DFT results

orthorhombic TlBaPb2Cl8 [Pmmm, #47] by r²SCAN+rVV10 shifted to the HSE06 gap -> refractive index at long wavelengths 2.44, electronic permittivity 5.94, refractive index at 589 nm 2.03, birefringence at long wavelengths 0.775, birefringence at 589 nm 0.440, onset of direct absorption at 1 per μm 0.90 eV
orthorhombic Sr2InSbTe5 [Cmc2_1, #36] by r²SCAN+rVV10 shifted to the HSE06 gap -> refractive index at long wavelengths 3.33, electronic permittivity 11.1, refractive index at 589 nm 5.01, birefringence at long wavelengths 0.402, birefringence at 589 nm 2.561, onset of direct absorption at 1 per μm 1.71 eV
monoclinic RbLiMgO2 [C2/m, #12] by r²SCAN shifted to the HSE06 gap -> refractive index at long wavelengths 1.68, electronic permittivity 2.81, refractive index at 589 nm 1.70, birefringence at long wavelengths 0.034, birefringence at 589 nm 0.037, Abbe number 41
NiPt3O6 [Cmmm] by r²SCAN+U shifted to the HSE06 gap -> refractive index at long wavelengths 3.13, electronic permittivity 9.78, refractive index at 589 nm 3.10, birefringence at long wavelengths 0.544, birefringence at 589 nm 0.579, onset of direct absorption at 1 per μm 1.22 eV
monoclinic HgAl2Cl8 [C2/c, #15] by r²SCAN+rVV10 shifted to the HSE06 gap -> refractive index at long wavelengths 1.76, electronic permittivity 3.11, refractive index at 589 nm 1.80, birefringence at long wavelengths 0.023, birefringence at 589 nm 0.028, Abbe number 29
orthorhombic CaBi2S4 [Pnma, #62] by r²SCAN+rVV10 shifted to the HSE06 gap -> refractive index at long wavelengths 3.02, electronic permittivity 9.09, refractive index at 589 nm 3.42, birefringence at long wavelengths 0.052, birefringence at 589 nm 0.020, onset of direct absorption at 1 per μm 2.45 eV
monoclinic Cu2UO2(PO4)2 [C2/m, #12] by r²SCAN shifted to the HSE06 gap -> refractive index at long wavelengths 1.79, electronic permittivity 3.22, refractive index at 589 nm 1.83, birefringence at long wavelengths 0.119, birefringence at 589 nm 0.125, Abbe number 29
tetragonal NaLiTeF6 [P4_2nm, #102] by r²SCAN shifted to the HSE06 gap -> refractive index at long wavelengths 1.62, electronic permittivity 2.62, refractive index at 589 nm 1.65, birefringence at long wavelengths 0.027, birefringence at 589 nm 0.022, Abbe number 28
triclinic C18H34CoN4O14 [P-1, #2] by r²SCAN+rVV10 shifted to the HSE06 gap -> refractive index at long wavelengths 1.60, electronic permittivity 2.54, refractive index at 589 nm 1.61, birefringence at long wavelengths 0.244, birefringence at 589 nm 0.263, Abbe number 45
trigonal KPbMgCl6 [P-31c, #163] by r²SCAN+rVV10 shifted to the HSE06 gap -> refractive index at long wavelengths 1.94, electronic permittivity 3.75, refractive index at 589 nm 2.31, birefringence at long wavelengths 0.166, birefringence at 589 nm 0.295, onset of direct absorption at 1 per μm 0.91 eV
Na2CoAuH6 [P-3m1] by r²SCAN shifted to the HSE06 gap -> refractive index at long wavelengths 2.13, electronic permittivity 4.55, refractive index at 589 nm 2.29, birefringence at long wavelengths 0.598, birefringence at 589 nm 0.794, onset of direct absorption at 1 per μm 2.73 eV
monoclinic AgAs2 [P2_1/c, #14] by r²SCAN shifted to the HSE06 gap -> refractive index at long wavelengths 3.82, electronic permittivity 14.6, refractive index at 589 nm 4.26, birefringence at long wavelengths 0.119, birefringence at 589 nm 1.132, onset of direct absorption at 1 per μm 1.31 eV
tetragonal Cs2BrF [P4/nmm, #129] by r²SCAN+rVV10 shifted to the HSE06 gap -> refractive index at long wavelengths 1.60, electronic permittivity 2.55, refractive index at 589 nm 1.62, birefringence at long wavelengths 0.005, birefringence at 589 nm 0.006, Abbe number 42
rhombohedral LiHoS2 [R-3m, #166] by r²SCAN shifted to the HSE06 gap -> refractive index at long wavelengths 2.31, electronic permittivity 5.35, refractive index at 589 nm 2.42, birefringence at long wavelengths 0.093, birefringence at 589 nm 0.114, Abbe number 16
tetragonal KTl2PaF8 [I-4m2, #119] by r²SCAN shifted to the HSE06 gap -> refractive index at long wavelengths 1.68, electronic permittivity 2.81, refractive index at 589 nm 1.71, birefringence at long wavelengths 0.006, birefringence at 589 nm 0.007, Abbe number 31
cubic Cs4Mn3SnCl12 [Im-3m, #229] by r²SCAN+U+rVV10 shifted to the HSE06 gap -> refractive index at long wavelengths 1.85, electronic permittivity 3.44, refractive index at 589 nm 1.90, Abbe number 23, onset of direct absorption at 1 per μm 3.87 eV, calculated onset above band gap 0.09 eV
cubic Fr2CdFe(CN)6 [Fm-3m, #225] by r²SCAN shifted to the HSE06 gap -> refractive index at long wavelengths 1.75, electronic permittivity 3.08, refractive index at 589 nm 1.78, Abbe number 37, onset of direct absorption at 1 per μm 5.69 eV, calculated onset above band gap 0.23 eV
Y3AsS6 [Cmc21] by r²SCAN shifted to the HSE06 gap -> refractive index at long wavelengths 2.56, electronic permittivity 6.58, refractive index at 589 nm 2.80, birefringence at long wavelengths 0.076, birefringence at 589 nm 0.190, onset of direct absorption at 1 per μm 2.61 eV
Ca3Mn2O6 [I4/mmm] by r²SCAN+U shifted to the HSE06 gap -> refractive index at long wavelengths 2.05, electronic permittivity 4.19, refractive index at 589 nm 2.11, birefringence at long wavelengths 0.083, birefringence at 589 nm 0.094, Abbe number 20
monoclinic Sn5F12 [P2_1/c, #14] by r²SCAN shifted to the HSE06 gap -> refractive index at long wavelengths 1.73, electronic permittivity 2.99, refractive index at 589 nm 1.77, birefringence at long wavelengths 0.024, birefringence at 589 nm 0.029, Abbe number 26
triclinic C4H9NOS2 [P-1, #2] by r²SCAN+rVV10 shifted to the HSE06 gap -> refractive index at long wavelengths 1.73, electronic permittivity 3.01, refractive index at 589 nm 1.76, birefringence at long wavelengths 0.159, birefringence at 589 nm 0.169, Abbe number 45
monoclinic Bi4O3(BO3)2 [P2_1/c, #14] by r²SCAN shifted to the HSE06 gap+SOC -> refractive index at long wavelengths 2.26, electronic permittivity 5.11, refractive index at 589 nm 2.36, birefringence at long wavelengths 0.034, birefringence at 589 nm 0.036, Abbe number 18
triclinic C11H13N2O2PS [P-1, #2] by r²SCAN+rVV10 shifted to the HSE06 gap -> refractive index at long wavelengths 1.78, electronic permittivity 3.16, refractive index at 589 nm 1.83, birefringence at long wavelengths 0.219, birefringence at 589 nm 0.255, Abbe number 22
cubic Cs2KDyCl6 [Fm-3m, #225] by r²SCAN+rVV10 shifted to the HSE06 gap (remark: 4f levels left out) -> refractive index at long wavelengths 1.63, electronic permittivity 2.67, refractive index at 589 nm 1.66, Abbe number 45, onset of direct absorption at 1 per μm 6.79 eV, calculated onset above band gap 0.17 eV